orthorhombic Sn2S3Se (space group Pmn2_1), sheet, N = 2 layers by PBE+D3(BJ) -> cleavage energy 0.3 J/m²
3R-niobium(IV) sulfide, sheet, layer number N = 1 by PBE+D3(BJ) -> cleavage energy 0.5 J/m²
CdI2-type vanadium(IV) telluride, sheet, N = 3 layers by PBE+D3(BJ) -> cleavage energy 0.7 J/m²
beta-gallium monosulfide (space group P6_3/mmc), sheet, N = 3 layers by PET-MAD-S 1.6+D3(BJ) (machine-learned potential) -> cleavage energy 0.3 J/m²